Task: estimate the r²SCAN result for tetragonal Zr2FeIn in P4/mmm.
Answer: DOS at the Fermi level 0.42 per eV per atom